SrAg2SiF8 [P2/m] by DFT (r2SCAN) => bulk elastic modulus 49 GPa
Ag2Bi2O2SeS [P4mm, No. 99], positive charge carriers (holes) by r2SCAN with spin–orbit coupling (remark: The undoped crystal's own electrons and holes change the coefficient by 10 μV/K or more up to 10¹⁸ per cm³ at 600 K and up to 10¹⁹ at 900 K, and the second set's often at heavier doping and lower temperature too. Those values, of which some even have their sign reversed, hang on the gap, and on giving electrons and holes the same relaxation time. r2SCAN usually makes a gap too narrow. HSE06 gives these bands a gap of 0.92 eV) => peak relaxation-time-normalized power factor at 300 K 19 ×10¹⁰ W/(m K² s), peak relaxation-time-normalized power factor at 600 K 45 ×10¹⁰ W/(m K² s), peak relaxation-time-normalized power factor at 900 K 60 ×10¹⁰ W/(m K² s)
Sn(NH2)2F2 [C2/m, No. 12] by r2SCAN+rVV10 and r2SCAN => frequency ω of the strongest infrared-active mode 3339 1/cm, IR intensity of the most intense mode 1234 km/mol, sum of IR intensities 3840 km/mol, ω_LO,max 3514 1/cm
FeNi2Pd9 [P4/mmm, No. 123] by DFT (r2SCAN) => crystal density 11.1 g/cm³
Y2Ni4InGe3 [P-4m2] by DFT (r2SCAN) => bulk elastic modulus 127 GPa
AgCuInTe3 [Cm, No. 8] by DFT (r2SCAN) => E_form -0.3 eV atom⁻¹
LaCeAl2O6 [R32, No. 155] by r2SCAN+U => mean Bader charge on lanthanum atoms 2.15 e, mean Bader charge on cerium atoms 2.14 e, mean Bader charge on aluminum atoms 2.59 e, mean Bader charge on oxygen atoms -1.58 e
Sc5AgSe4S4 [Imm2] by PET-OMat-S (machine-learned potential) => Voigt–Reuss–Hill shear modulus 18.69 GPa, modulus of elasticity (Hill average) 50.97 GPa, largest normal-mode wavenumber at the simulation cell's Brillouin-zone center 338.1 1/cm, formation energy referenced to the F-43m phases of Sc5AgS8 and Sc5AgSe8 3.224 meV per atom, Poisson's ratio (Hill) 0.364, v_L (polycrystal) 4.753 km s⁻¹
lithium hydrogen selenite (LiHSeO3) [P212121, No. 19], at a temperature of 300 K by DFT (r2SCAN) => phonon frequency at which cumulative κ_lat reaches 90% of the total 255 1/cm
FeW3 [Fm-3m] by DFT (r2SCAN) => atomic volume 15 Å³/atom
C5H12ClN3O2 [P21, No. 4] by r2SCAN+rVV10 => mean Bader charge on carbon atoms 0.69 e, mean Bader charge on hydrogen atoms 0.31 e, mean Bader charge on oxygen atoms -1.27 e, mean Bader charge on nitrogen atoms -1.27 e, mean Bader charge on chlorine atoms -0.77 e
La2MgCu2 [P4/mbm, No. 127] by DFT (r2SCAN) => orbital-resolved DOS at E_F for La 5d (eV⁻¹ per La atom) 1.44, orbital-resolved DOS at E_F for La 4f (eV⁻¹ per La atom) 0.15, orbital-resolved DOS at E_F for Cu 3d (eV⁻¹ per Cu atom) 0.068
magnesium selenide (MgSe) [R3m, No. 160], (01-12) slab, outermost layer a half layer of Mg, subsurface Se, from the bulk band edges by r2SCAN+rVV10 => surface electron affinity (EA) 4.0 eV
BaSrRhGe [R3m] by DFT-PBEsol => directionally averaged resistivity–mean free path product 17.75 10⁻¹⁶ Ω m², resistivity–mean free path product in the basal plane 12.63 10⁻¹⁶ Ω m², ρλ along the c-axis 93.87 10⁻¹⁶ Ω m², Poisson's ratio (Hill) 0.345
BePt4S5 [P-4m2, No. 115] by hybrid DFT (HSE06) => calculated E_g^dir 1.83 eV
Zr2NbGa2 [P4/mbm, No. 127] by DFT (r2SCAN) => orbital-resolved DOS at E_F for Zr 4d (eV⁻¹ per Zr atom) 0.80, orbital-resolved DOS at E_F for Nb 4d (eV⁻¹ per Nb atom) 1.50, orbital-resolved DOS at E_F for Ga 4s (eV⁻¹ per Ga atom) 0.005, orbital-resolved DOS at E_F for Ga 4p (eV⁻¹ per Ga atom) 0.16
ScHfTi [P-6m2, No. 187] by DFT (r2SCAN) => L* (CIELAB colour) 80, CIELAB a* -2, b* 1, C*_ab 2
CaAgFeF6 [P42nm, No. 102] by r2SCAN+U => antiferromagnetic transition temperature 3.4 K, magnetic transition temperature from mean-field theory (MFT) 4.9 K, Weiss temperature -7.0 K, magnon bandwidth 0.65 meV, largest spin-wave velocity 0.33 km s⁻¹, minimum magnon velocity v_min 0.21 km s⁻¹
indium tantalate (InTaO4) [C2/m, No. 12], conduction-band electrons by r2SCAN with spin–orbit coupling => S (900 K, doping 1e+18 cm⁻³) -611 μV/K, S (900 K, doping 1e+19 cm⁻³) -414 μV/K, S (900 K, doping 1e+20 cm⁻³) -226 μV/K, S (900 K, doping 1e+21 cm⁻³) -97 μV/K
BaHI3O9 [P21/c, No. 14], V_H center, host decomposition products as atomic reservoirs by r2SCAN with HSE06 band edges => formation energy (charge 0, Fermi level at VBM) 0.78 eV, formation energy (charge -1, Fermi level at VBM) 2.20 eV
In3GaO6 [R-3], Ga on In's site by r2SCAN with HSE06 band edges => (0/+1) thermodynamic transition level above the valence band edge 0.72 eV, (0/+1) thermodynamic transition level below the conduction band edge 2.28 eV
(0 0 1) chi-Fe5C2 surface, film 4.9 angstroms in thickness by hybrid DFT (HSE06) (remark: doubtful) => electron work function 4.1 eV
BiSb3S3Te3 [Imm2, No. 44], under 2 GPa by DFT-PBEsol => atomic volume 26 Å³/atom
CuSc6Se3S2 [C2/m, No. 12] by DFT (r2SCAN) => elastic constant C11 156 GPa, elastic constant C12 44.5 GPa, elastic constant C13 55.3 GPa, elastic constant C22 157 GPa, elastic constant C23 56.9 GPa, elastic constant C33 142 GPa
In2Al3PAs4 [Imm2, No. 44] by hybrid DFT (HSE06) => calculated minimum direct energy gap 1.869 eV
InSnSe3 [P-1, No. 2] by r2SCAN with spin–orbit coupling (remark: The undoped crystal's own electrons and holes change the coefficient by 10 μV/K or more up to 10²¹ per cm³ at 300 K, up to 10²¹ at 600 K and up to 10²¹ at 900 K, and the second set's often at heavier doping and lower temperature too. Those values, of which some even have their sign reversed, hang on the overlap, and on giving electrons and holes the same relaxation time. r2SCAN can close a real gap. HSE06 gives these bands no gap) => σ/τ in the direction of maximum conductivity at zero doping and T = 300 K 230 ×10¹⁸ per Ω m s, σ/τ in the direction of maximum conductivity at zero doping and T = 600 K 220 ×10¹⁸ per Ω m s, σ/τ in the direction of maximum conductivity at zero doping and T = 900 K 220 ×10¹⁸ per Ω m s, second-largest eigenvalue of the σ/τ tensor at zero doping and 300 K 42 ×10¹⁸ per Ω m s, second-largest eigenvalue of the σ/τ tensor at zero doping and 600 K 41 ×10¹⁸ per Ω m s, second-largest eigenvalue of the σ/τ tensor at zero doping and 900 K 40 ×10¹⁸ per Ω m s
Fe2CoRh [P4/mmm, No. 123] by DFT (r2SCAN) => magnetisation μ_0M 2.15 T, spin polarisation P(E_F) -60 %
TlPt2Se3 [P-3m1, No. 164] by DFT (r2SCAN) => shear modulus 18.7 GPa, Young modulus 46.9 GPa, Poisson's ratio (μ) 0.25, crystal density 9.51 g/cm³, hydrostatic bulk modulus 22.6 GPa, elastic anisotropy index Aᵁ 3.5
Sr3Fe2O5 [Immm, No. 71], at a temperature of 600 K by r2SCAN+U => phonon frequency at which cumulative κ_lat reaches 50% of the total 76 1/cm, phonon frequency at which cumulative κ_lat reaches 90% of the total 261 1/cm
calcite-type scandium borate by DFT (r2SCAN) => constant-volume temperature coefficient of the bandgap at 300 K -0.61 meV/K, electron-phonon zero-point renormalization of the band gap (fixed lattice) -649 meV, fixed-lattice el-ph ΔE_g(300 K) including ZPR -732 meV
Ta4Co4Ir5 [I4/m] by DFT (r2SCAN) => Ta magnetic moment -0.09 μ_B, Co magnetic moment 1.71 μ_B
sodium copper titanium sulfide NaCuTiS3 [Pnma, No. 62], substitutional holmium impurity at the sodium site, under the most favorable growth conditions for the defect by r2SCAN with HSE06 band edges (remark: further charges may be stable) => formation energy (charge +2, Fermi level at VBM) -0.35 eV